Task: estimate the r2SCAN result for Mo5SiAs2 [I4/mcm, No. 140].
Answer: cell volume (32 atoms) 472.0 Å³